First-principles data

| formula | symmetry | case | functional | remark | result |
|---|---|---|---|---|---|
| Co4Pd3Cu | No. 71 | - | PBEsol+DMFT | - | Sommerfeld coefficient 222.40 mJ/(mol K²) |
| Mg3ZrIn4 | No. 139 | - | r2SCAN meta-GGA | - | hull distance 64 meV atom⁻¹; cohesive energy per atom 2.74 eV atom⁻¹; DOS at the Fermi level 0.42 per eV per atom; bare Sommerfeld coefficient 7.92 mJ/(mol K²); ρ_calc 5.88 g/cm³ |
| Ti4CrSi3 | No. 140 | - | r2SCAN meta-GGA | - | hull distance 0.0 meV atom⁻¹; cohesive energy per atom 5.25 eV atom⁻¹; DOS at the Fermi level 0.52 per eV per atom; bare Sommerfeld coefficient 9.84 mJ/(mol K²); ρ_calc 4.68 g/cm³ |
| ErMgAg | No. 189 | - | a learned potential, harmonic, on a structure that the potential relaxed and DFT didn't | - | upper edge divided by lower edge of the lowest-frequency gap in the phonon spectrum computed with a machine-learning force field (1 without a gap) 1.64; MLIP zero-point energy E_ZPE 23.6 meV atom⁻¹; vibrational entropy at 298 K by a learned potential 124.2 J/(mol K) |
| Sc5Se6 | No. 12 | - | r2SCAN, quasi-harmonic to first order, at constant pressure, with the electrons' part, if any | - | heat capacity at constant pressure at room temperature (r2SCAN) 267 J/(mol K) |
| Ca2Cu2Ag | No. 127 | - | r2SCAN meta-GGA | - | hull distance 82 meV atom⁻¹; cohesive energy per atom 3.07 eV atom⁻¹; DOS at the Fermi level 0.40 per eV per atom; bare Sommerfeld coefficient 4.75 mJ/(mol K²); ρ_calc 4.89 g/cm³ |
| MnSnS3 | No. 62 | - | r2SCAN+rVV10 | - | molar heat capacity at constant volume at 50 K 30.5 J/(mol K); molar heat capacity at constant volume at 100 K 67.0 J/(mol K); molar heat capacity at constant volume at 200 K 103.0 J/(mol K); molar heat capacity at constant volume at 298 K 114.0 J/(mol K); molar heat capacity at constant volume at 600 K 122.0 J/(mol K); molar heat capacity at constant volume at 1000 K 123.5 J/(mol K) |
| TiRuRhAl | F-43m | - | PET-OMAD-S (machine-learned potential) | - | lowest optical phonon frequency at Γ (imaginary shown as negative) 228.2 cm⁻¹; direction-averaged CLTE at room temperature 7.833 ppm/°C; overall Grueneisen parameter (T = 300 K) 1.772; heat capacity at room temperature under constant pressure 90.56 J/(mol K); entropy at 298.15 K 99.48 J/(mol K) |
| Rb2NiMnSe4 | Fddd | - | r2SCAN+rVV10 | - | hull distance 65 meV atom⁻¹; cohesive energy per atom 3.48 eV atom⁻¹; DOS at the Fermi level 0.37 per eV per atom; bare Sommerfeld coefficient 7.04 mJ/(mol K²); ρ_calc 4.40 g/cm³ |
| Cu10Sn3 with 10/20 substitution of Cu atoms by Pt | - | - | r2SCAN meta-GGA | it fails the test of stability | volume change vs. the unreacted elements -7.73 %; formation energy -0.285 eV/atom; energy above the convex hull of competing phases 0.11 eV/atom |
| Ba3Sr4O7 | No. 71 | - | r2SCAN meta-GGA | - | molar heat capacity at constant volume at 50 K 94 J/(mol K); molar heat capacity at constant volume at 100 K 203 J/(mol K); molar heat capacity at constant volume at 200 K 293 J/(mol K); molar heat capacity at constant volume at 298 K 321 J/(mol K); molar heat capacity at constant volume at 600 K 342 J/(mol K); molar heat capacity at constant volume at 1000 K 346 J/(mol K) |
| CoRh4 | No. 87 | - | PBEsol+DMFT | - | Sommerfeld coefficient 34.485 mJ/(mol K²) |
| NbMnP | Pnma | - | r2SCAN meta-GGA | - | S_vib at 50 K 2.7 J/(mol K); S_vib at 100 K 16.2 J/(mol K); S_vib at 200 K 47.4 J/(mol K); S_vib at 298 K 72.0 J/(mol K); S_vib at 600 K 120.9 J/(mol K); S_vib at 1000 K 158.4 J/(mol K) |
| Cs2HgSe2 | No. 55 | - | r2SCAN+rVV10 | - | S_vib at 50 K 75.5 J/(mol K); S_vib at 100 K 143.5 J/(mol K); S_vib at 200 K 223.0 J/(mol K); S_vib at 298 K 271.0 J/(mol K); S_vib at 600 K 357.5 J/(mol K); S_vib at 1000 K 421.0 J/(mol K) |
| BaMo6Se6 | No. 174 | - | r2SCAN meta-GGA | - | hull distance 0.0 meV atom⁻¹; cohesive energy per atom 4.77 eV atom⁻¹; DOS at the Fermi level 0.04 per eV per atom; bare Sommerfeld coefficient 1.2 mJ/(mol K²); ρ_calc 6.25 g/cm³ |
| Ni3AgAl4 | P4/mmm | - | PBEsol+DMFT | - | Sommerfeld coefficient 6.216 mJ/(mol K²) |
| SrMgPd2In4 | No. 38 | - | r2SCAN meta-GGA | - | hull distance 65 meV atom⁻¹; cohesive energy per atom 3.22 eV atom⁻¹; DOS at the Fermi level 0.28 per eV per atom; bare Sommerfeld coefficient 5.28 mJ/(mol K²); ρ_calc 7.21 g/cm³ |
| CuGaAl6 | No. 123 | - | r2SCAN meta-GGA | - | hull distance 86 meV atom⁻¹; cohesive energy per atom 3.53 eV atom⁻¹; DOS at the Fermi level 0.37 per eV per atom; bare Sommerfeld coefficient 7.04 mJ/(mol K²); ρ_calc 3.99 g/cm³ |
| Nb2Rh9Ga | No. 123 | - | r2SCAN meta-GGA | - | hull distance 8 meV atom⁻¹; cohesive energy per atom 5.89 eV atom⁻¹; DOS at the Fermi level 0.64 per eV per atom; bare Sommerfeld coefficient 18.0 mJ/(mol K²); ρ_calc 11.47 g/cm³ |
| amorphous Hf0.91Zr0.09O0.878N0.748 | - | - | r2SCAN+rVV10 | a learned potential made the glass | vibrational entropy (300 K) 2.50 k_B per atom; ZPE 67.5 meV atom⁻¹ |
| Sc3Ga | No. 71 | - | r2SCAN meta-GGA | - | hull distance 50 meV atom⁻¹; cohesive energy per atom 4.09 eV atom⁻¹; DOS at the Fermi level 0.86 per eV per atom; bare Sommerfeld coefficient 8.08 mJ/(mol K²); ρ_calc 3.93 g/cm³ |
| Ca2Rh3As | No. 166 | - | PBEsol+DMFT | - | Sommerfeld coefficient 8.316 mJ/(mol K²) |
| Ti5Pd6Al | No. 65 | - | r2SCAN meta-GGA | - | hull distance 24 meV atom⁻¹; cohesive energy per atom 4.90 eV atom⁻¹; DOS at the Fermi level 0.77 per eV per atom; bare Sommerfeld coefficient 21.8 mJ/(mol K²); ρ_calc 8.19 g/cm³ |
| manganese nickel nitride antiperovskite (Mn3NiN) | - | - | r2SCAN meta-GGA | - | hull distance 53 meV atom⁻¹; cohesive energy per atom 4.19 eV atom⁻¹; DOS at the Fermi level 0.56 per eV per atom; bare Sommerfeld coefficient 6.55 mJ/(mol K²); ρ_calc 6.75 g/cm³ |
| NbPdGa | No. 107 | - | r2SCAN meta-GGA | - | hull distance 52 meV atom⁻¹; cohesive energy per atom 4.93 eV atom⁻¹; DOS at the Fermi level 0.40 per eV per atom; bare Sommerfeld coefficient 2.82 mJ/(mol K²); ρ_calc 9.61 g/cm³ |
| ZrRuNiSi2 | No. 119 | - | PBEsol+DMFT | - | Sommerfeld coefficient 5.980 mJ/(mol K²) |
| Ca2CrP3 | P-1 | -2% biaxial strain in the (001) plane | PBEsol+DMFT | - | Sommerfeld coefficient 8.064 mJ/(mol K²) |
| BiRh2Se2 | No. 11 | - | r2SCAN meta-GGA | - | hull distance 115 meV atom⁻¹; cohesive energy per atom 3.99 eV atom⁻¹; DOS at the Fermi level 0.50 per eV per atom; bare Sommerfeld coefficient 5.85 mJ/(mol K²); ρ_calc 8.99 g/cm³; formation energy with SOC -0.328 eV atom⁻¹ |
| La2NiAu | No. 26 | - | r2SCAN meta-GGA | - | hull distance 33 meV atom⁻¹; cohesive energy per atom 4.54 eV atom⁻¹; DOS at the Fermi level 0.93 per eV per atom; bare Sommerfeld coefficient 8.80 mJ/(mol K²); ρ_calc 8.74 g/cm³; formation energy with SOC -0.571 eV atom⁻¹ |
| Ir2CuSi | No. 225 | - | r2SCAN meta-GGA | - | hull distance 67 meV atom⁻¹; cohesive energy per atom 6.06 eV atom⁻¹; DOS at the Fermi level 0.28 per eV per atom; bare Sommerfeld coefficient 2.64 mJ/(mol K²); ρ_calc 15.56 g/cm³; formation energy with SOC -0.332 eV atom⁻¹ |
| Ag2BeSnSe4 | No. 82 | - | r2SCAN+rVV10 | - | molar heat capacity at constant volume at 50 K 80.0 J/(mol K); molar heat capacity at constant volume at 100 K 132.0 J/(mol K); molar heat capacity at constant volume at 200 K 171.2 J/(mol K); molar heat capacity at constant volume at 298 K 184.8 J/(mol K); molar heat capacity at constant volume at 600 K 195.2 J/(mol K); molar heat capacity at constant volume at 1000 K 198.4 J/(mol K) |
| Na2AuZn3 | No. 166 | - | r2SCAN meta-GGA | - | hull distance 33 meV atom⁻¹; cohesive energy per atom 1.86 eV atom⁻¹; DOS at the Fermi level 0.45 per eV per atom; bare Sommerfeld coefficient 6.36 mJ/(mol K²); ρ_calc 6.65 g/cm³; formation energy with SOC -0.194 eV atom⁻¹ |